formula; space group; functional; result
scandium lanthanum bismuth oxide Sc2LaBiO6; Cc; MACE-MPA-0 (machine-learned potential); "unit cell volume 566.8 Å³; number of formula units Z 4"
InGa3As3P; Amm2; GFN1-xTB (tight binding); "unit cell volume 383.5 Å³; number of atoms in the cell 16; volume per atom 23.97 Å³"
Al2AsSb; Cm; r2SCAN meta-GGA; "unit cell volume 417.9 Å³; number of atoms in the cell 16"
Co3Al4 intermetallic; I4/mmm; r2SCAN+rVV10; "unit-cell volume 174.7 Å³; number of atoms in the cell 14; volume per atom 12.48 Å³"
YAgGe2S4; P2/m; TM; "cell volume V 161.6 Å³; number of atoms in the cell 8"
Cd2HgS2Te; I-4m2; SevenNet-l3i5 (machine-learned potential); unit cell volume (Z = 2) 355.2 Å³
TiNi3; I4/mmm; DFT (PBEsol); "unit cell volume (8 atoms) 90.47 Å³; volume per atom 11.31 Å³"
lithium tungstate-IV; C2/c; r2SCAN meta-GGA; "conventional cell volume 287.8 Å³; number of atoms in the cell 28"
barium gold oxide BaAuO2; C2/m; r2SCAN meta-GGA; "unit-cell volume 288.8 Å³; number of atoms in the cell 16"
In2PSb; P3m1; PET-OMAD-S (machine-learned potential); "volume of the conventional unit cell 119.0 Å³; number of formula units Z 1"
hafnium vanadium indium carbide HfVInC; P-6m2; r2SCAN meta-GGA; "cell volume V (Z = 2) 124.2 Å³; volume per atom 15.53 Å³"
ruthenium aluminum antimonide Ru3AlSb4; P2/m; r2SCAN+rVV10; "cell volume 1536 Å³; number of formula units Z 10; volume per atom 19.20 Å³"
barium rhenium silicide BaRe2Si2; I4/mmm; r2SCAN meta-GGA; "unit cell volume 206.1 Å³; number of formula units Z 2"
barium palladium indium antimonide Ba2Pd4In3Sb; P-4m2; r2SCAN meta-GGA; unit cell volume (10 atoms) 247.0 Å³
tantalum nickel telluride Ta2NiTe3; C2/m; r2SCAN+rVV10; "volume of the conventional unit cell (Z = 4) 563.5 Å³; volume per atom 23.48 Å³"
iron tantalum sulfide FeTa3S6; P6322; rev-vdW-DF2; volume of the conventional unit cell (Z = 2) 326.0 Å³
wurtzite cadmium selenide; P63mc; PET-OMAD-S (machine-learned potential); unit cell volume (4 atoms) 112.6 Å³
Cd3HgTe4; Amm2; WC; "unit-cell volume 586.1 Å³; number of atoms in the cell 16; volume per atom 36.63 Å³"
GaBPAs; R3m; BEEF-vdW; "conventional cell volume (hexagonal axes) 210.0 Å³; number of atoms in the cell 12"
MgZn3S2Se2; R3m; r2SCAN+rVV10; "cell volume (hexagonal axes) 519.6 Å³; number of atoms in the cell 24; volume per atom 21.65 Å³"
BaZnOTe; R3m; HSEsol; "volume of the unit cell (hexagonal axes) 301.7 Å³; number of formula units Z 3; volume per atom 25.14 Å³"
strontium magnesium fluoride; Cmc21; r2SCAN meta-GGA; "conventional cell volume 319.4 Å³; number of atoms in the cell 24"
cerium cobalt oxide Ce2CoO4; I4/mmm; MACE-MPA-0 (machine-learned potential); unit cell volume (14 atoms) 185.8 Å³
IrAl2; P4/mmm; MACE-MPA-0 (machine-learned potential); "unit cell volume (3 atoms) 51.04 Å³; volume per atom 17.01 Å³"